Simulation summary

Compound, Symmetry, Case, Functional, Remark, Result, measured
AlTa4Te8, F-43m, -, r2SCAN+rVV10, -, theoretical density 8.49 g/cc, -
Na₂CrO₄, #148, -1% equibiaxial strain in (0001), r2SCAN meta-GGA, -, static relative permittivity 6, -
rock-salt CaO, #225, uniaxially strained by +1.6% along [110], r2SCAN+D3(BJ), -, lowest optical phonon frequency at Γ (imaginary shown as negative) 277.4 cm-1; mean electronic dielectric constant ε_∞ 3.526; isotropically averaged refractive index n(λ → ∞) 1.878, "unstrained CaO (Fm-3m): electronic permittivity = 3.28 (square of refractive index), refractive index = 1.838 (free lime in clinker)"
ordered Hf₀.₅Ti₀.₅O₂, #109, -, r2SCAN meta-GGA, -, "m_e* (DOS) 9.6 m₀; N_c at 300 K 7.5e+20 cm⁻³; E_CB2 − E_CB1 0.00 eV; effective mass of holes 2.0 m₀; m*_DOS,h 2.2 m₀; effective valence band density of states (300 K) 7.9e+19 cm⁻³", -
AgCuCdSnSe4, I-4, "(110) surface, ending in CuSnSe2 over Se", r2SCAN+rVV10, -, work function φ 5.0 eV, -
bixbyite In₂O₃, -, complex of an In vacancy defect and Si incorporated on the In sublattice (Vac_In–Si_In), HSE06 hybrid DFT, the host may rearrange around Si_In–v_In(+3); v_In(+2) can rearrange into a lower defect; the host may rearrange around v_In(+2), "binding energy E_b ((Si_In-Vac_In)[3+] formed from Si_In[1+] + Vac_In[2+], positive if bound) 0.83 eV", -
Sc2Rh12P7, P-6, -, r2SCAN meta-GGA, -, number of 3d electrons per scandium atom in filled states 1.8; E_F-referenced center of mass of the occupied Sc 3d partial DOS -2.79 eV; number of 4d electrons per rhodium atom in filled states 8.2; E_F-referenced center of mass of the occupied Rh 4d partial DOS -3.35 eV; number of 3p electrons per phosphorus atom in filled states 3.4; E_F-referenced center of mass of the occupied P 3p partial DOS -5.63 eV, -
V₃Co₄Zn, #123, -, r2SCAN meta-GGA, -, unscreened free-carrier plasma energy ħω_p 2.18 eV; lowest plasmon frequency 15.67 eV; opaque-surface solar absorptance α_sol 42 %; daylight transmission at 10 nm thickness 13 %; width of the hyperbolic frequency range 0.00 eV; average imaginary part of the interband relative permittivity (800–2500 nm) 31, -
Cd₂SnS₄, #121, -, DFT (PBEsol), -, mean electronic dielectric constant ε_∞ 6.040; isotropically averaged refractive index n(λ → ∞) 2.458; birefringence (n_e − n_o) 0.039, -
Na₃H₂At, #139, +2% equibiaxial strain in (001), HSE06 hybrid DFT, -, theoretical VBM–CBM gap 4.1 eV, -
SiSSe, #65, 2 GPa, rev-vdW-DF2, -, maximum first-shell bond length around silicon 2.300 angstrom; dilatation ΔV/V -8.749 %, -
In(101)/ScRh₃(111) interface, -, -, r2SCAN+rVV10, -, work of interfacial separation 2.84 J/m^2; shortest distance across the interface 2.72 angstrom; ΔΦ (In relative to ScRh₃) -0.395 eV, -
Cr₂GeN, #166, -, r2SCAN meta-GGA, -, "volume dependence of the magnetic moment, ∂ln m/∂ln V 1.08; bulk modulus 135 GPa", -
Co₂Ni₂Rh, #12, -, r2SCAN meta-GGA, "metallic, and in good metals electrons carry most of the heat", ratio of bulk modulus to shear modulus 2.36; v_l 5.99 km s⁻¹; v_t 3.12 km s⁻¹; average sound speed v_avg 3.49 km s⁻¹; Debye temperature T_D 461 K; minimum phonon thermal conductivity 1.3 W/m-K, -
BeLiVO4, I-4, +0.75% biaxial strain in the (100) plane, DD-RSH-CAM, -, theoretical min. direct gap 7.550 eV, -
Pt₂NiCu₃, -, "(001) film, approximately 11 Å thick, indexed in the unit cell of the ordered structure", r2SCAN meta-GGA, -, density of states within about 0.2 eV of the Fermi energy 0.965 states/eV per atom, -
PtTe/Si(100) Schottky contact, -, -, r2SCAN meta-GGA, -, interfacial energy 0.24 J/m^2, -
Sc₃SiSe₂, #15, -, r2SCAN meta-GGA, -, "r2SCAN electron-phonon resistivity at 300 K in the lowest-resistivity direction, including any SOC correction 18.65 uOhm cm", -
BaMn₂FeH₈, #147, -, r2SCAN meta-GGA, -, effective mass of conduction electrons within the a–b plane 1.3 m₀; conduction-band effective mass along c 0.95 m₀, -
Hf₂(CN₂)N₂, #164, -, DD-RSH-CAM with spin-orbit coupling, -, "theoretical DD-RSH-CAM direct–fundamental gap difference E_g,dir − E_g 0.31 eV", -
K2PmBiSe4, P2/m, -, r2SCAN+rVV10, 4f levels left out, hull distance 1 meV per atom; theoretical density 5.17 g/cc; formation enthalpy with spin-orbit coupling -1.450 eV atom⁻¹, -
FeAl₆Si₂, #189, -, r2SCAN+DMFT at 600 K with a fixed double counting, -, "smaller of the magnetic-ion shares of the valence and conduction band edge states in DMFT, taken as 0 when no gap exists or a wide band sets it 0.00 %; average long-lived magnetic moment of the Fe atoms from DMFT 0.24 μB", -
Mn₂(SO₄)(OH)₂, #15, calculated at 300 K, r2SCAN+U, -, lattice thermal conductivity along the a axis within a single 100 nm grain 1.8 W/m-K; κ_L ∥ b (within one 100 nm grain) 1.8 W/m-K; lattice contribution to the thermal conductivity along c within one grain of size 100 nm 1.7 W/m-K, -
AlGeP, #156, holes, HSE06 + spin-orbit coupling, -, thermopower at 600 K for a doping level of 1e+18 cm⁻³ 504 μV K⁻¹; thermopower at 600 K for a doping level of 1e+19 cm⁻³ 310 μV K⁻¹; thermopower at 600 K for a doping level of 1e+20 cm⁻³ 146 μV K⁻¹; thermopower at 600 K for a doping level of 1e+21 cm⁻³ 41 μV K⁻¹, -